First-principles data

BeCdGe2P4 (space group I-4) by NEVPT2 -> energy of Co²⁺'s ⁴T1(F) band 1.176 eV, energy of Co²⁺'s ⁴T1(P) band 2.51 eV